| compound | space group | theory | result |
|---|---|---|---|
| Cs3Y3PuS8 | R-3m | r2SCAN+rVV10 | electrons per atom (filled shells, S 3p) 4.8; band centre from the valence band top (filled shells, S 3p) -1.70 eV |
| C16H12Br2N4O | Fdd2 | r2SCAN+rVV10 | electrons per atom (filled shells, C 2p) 2.8; band centre from the valence band top (filled shells, C 2p) -4.96 eV; electrons per atom (filled shells, H 1s) 0.6; band centre from the valence band top (filled shells, H 1s) -5.88 eV; electrons per atom (filled shells, O 2p) 5.1; band centre from the valence band top (filled shells, O 2p) -2.71 eV |
| NbAgZn6 | P4/mmm | r2SCAN | electrons per atom (filled shells, Nb 4d) 5.4; band centre from the Fermi level (filled shells, Nb 4d) -2.21 eV; electrons per atom (filled shells, Ag 4d) 9.8; band centre from the Fermi level (filled shells, Ag 4d) -5.91 eV; electrons per atom (filled shells, Zn 3d) 10; band centre from the Fermi level (filled shells, Zn 3d) -7.90 eV |
| HfTi6Bi | Amm2 | r2SCAN | electrons per atom (filled shells, Bi 6p) 3.8; band centre from the Fermi level (filled shells, Bi 6p) -3.81 eV |
| CuCrTe4 | P2/m | r2SCAN+rVV10 | electrons per atom (filled shells, Te 5p) 4.3; band centre from the Fermi level (filled shells, Te 5p) -3.30 eV |
| Ag2HgSnSe3S | Cm | r2SCAN+rVV10 | electrons per atom (filled shells, Sn 5p) 2.0; electrons per atom (filled shells, Se 4p) 4.7; band centre from the valence band top (filled shells, Se 4p) -2.89 eV; electrons per atom (filled shells, S 3p) 4.8; band centre from the valence band top (filled shells, S 3p) -3.25 eV |
| CaMg3Ga2 | C2/m | r2SCAN | electrons per atom (filled shells, Ga 4s) 1.5; band centre from the Fermi level (filled shells, Ga 4s) -6.19 eV; electrons per atom (filled shells, Ga 4p) 3.5; band centre from the Fermi level (filled shells, Ga 4p) -1.89 eV |
| C13H8F2O | C2/c | r2SCAN+rVV10 | electrons per atom (filled shells, F 2p) 5.3; band centre from the valence band top (filled shells, F 2p) -5.63 eV |
| CsBa2Co2F11 | I-4m2 | r2SCAN+U | electrons per atom (filled shells, F 2p) 5.7; band centre from the valence band top (filled shells, F 2p) -1.94 eV |
| SrMoO3(HAsO4)·H2O | C2/c | r2SCAN | electrons per atom (filled shells, As 4p) 1.2; band centre from the valence band top (filled shells, As 4p) -4.90 eV; electrons per atom (filled shells, O 2p) 4.9; band centre from the valence band top (filled shells, O 2p) -2.46 eV |
| Ba2AgAu2 | C2/m | r2SCAN | electrons per atom (filled shells, Ba 5p) 6.0; band centre from the Fermi level (filled shells, Ba 5p) -14.23 eV; electrons per atom (filled shells, Ag 4d) 9.9; band centre from the Fermi level (filled shells, Ag 4d) -5.00 eV; electrons per atom (filled shells, Au 5d) 9.8; band centre from the Fermi level (filled shells, Au 5d) -4.47 eV |
| C14H20N2S2 | P21/c | r2SCAN+rVV10 | electrons per atom (filled shells, C 2p) 2.9; band centre from the valence band top (filled shells, C 2p) -4.67 eV; electrons per atom (filled shells, H 1s) 0.7; band centre from the valence band top (filled shells, H 1s) -4.94 eV; electrons per atom (filled shells, N 2p) 3.5; band centre from the valence band top (filled shells, N 2p) -3.72 eV |
| ScRh6Si4 | P-6m2 | r2SCAN | electrons per atom (filled shells, Sc 3d) 1.7; band centre from the Fermi level (filled shells, Sc 3d) -2.46 eV; electrons per atom (filled shells, Rh 4d) 8.4; band centre from the Fermi level (filled shells, Rh 4d) -3.09 eV; electrons per atom (filled shells, Si 3p) 2.7; band centre from the Fermi level (filled shells, Si 3p) -4.39 eV |
| MgZr3Co4 | R-3m | r2SCAN | electrons per atom (filled shells, Zr 4d) 3.3; band centre from the Fermi level (filled shells, Zr 4d) -2.27 eV; electrons per atom (filled shells, Co 3d) 7.9; band centre from the Fermi level (filled shells, Co 3d) -1.94 eV |
| Rb2CoSe2 | Ibam | r2SCAN+rVV10 | electrons per atom (filled shells, Rb 4p) 6.0; band centre from the valence band top (filled shells, Rb 4p) -11.30 eV; electrons per atom (filled shells, Co 3d) 7.5; band centre from the valence band top (filled shells, Co 3d) -2.19 eV; electrons per atom (filled shells, Se 4p) 5.2; band centre from the valence band top (filled shells, Se 4p) -2.06 eV |
| LaHfIn6 | P4/mmm | r2SCAN | electrons per atom (filled shells, In 5s) 1.1; band centre from the Fermi level (filled shells, In 5s) -5.53 eV; electrons per atom (filled shells, In 5p) 1.9; band centre from the Fermi level (filled shells, In 5p) -3.29 eV |
| AgGaSiS4 | I-4 | r2SCAN | electrons per atom (filled shells, S 3p) 4.6; band centre from the valence band top (filled shells, S 3p) -2.76 eV |
| Cs3ZnSn4 | Pmmn | r2SCAN | electrons per atom (filled shells, Sn 5p) 3.0; band centre from the Fermi level (filled shells, Sn 5p) -2.49 eV |
| Sc4PdZnAl2 | R-3m | r2SCAN | electrons per atom (filled shells, Al 3p) 2.8; band centre from the Fermi level (filled shells, Al 3p) -2.22 eV |
| Ba2MgAg4Al3 | P-4m2 | r2SCAN | electrons per atom (filled shells, Ba 5p) 6.0; band centre from the Fermi level (filled shells, Ba 5p) -13.64 eV; electrons per atom (filled shells, Ag 4d) 9.8; band centre from the Fermi level (filled shells, Ag 4d) -5.26 eV; electrons per atom (filled shells, Al 3p) 2.8; band centre from the Fermi level (filled shells, Al 3p) -2.03 eV |
| Ba8Bi3Sb2 | Cmmm | r2SCAN+rVV10 | electrons per atom (filled shells, Ba 5p) 6.0; band centre from the Fermi level (filled shells, Ba 5p) -14.58 eV; electrons per atom (filled shells, Bi 6s) 1.8; band centre from the Fermi level (filled shells, Bi 6s) -10.31 eV; electrons per atom (filled shells, Bi 6p) 4.9; band centre from the Fermi level (filled shells, Bi 6p) -1.84 eV |
| TiTaMoRu | P4mm | r2SCAN | electrons per atom (filled shells, Ru 4d) 7.3; band centre from the Fermi level (filled shells, Ru 4d) -2.84 eV |
| Hf3Mo2Au | P4/mmm | r2SCAN | electrons per atom (filled shells, Hf 5d) 3.0; band centre from the Fermi level (filled shells, Hf 5d) -1.91 eV; electrons per atom (filled shells, Mo 4d) 5.4; band centre from the Fermi level (filled shells, Mo 4d) -1.54 eV; electrons per atom (filled shells, Au 5d) 9.5; band centre from the Fermi level (filled shells, Au 5d) -5.51 eV |
| Na4MgSi2Se6 | C2 | r2SCAN | electrons per atom (filled shells, Si 3p) 2.4; electrons per atom (filled shells, Se 4p) 5.0; band centre from the valence band top (filled shells, Se 4p) -1.73 eV |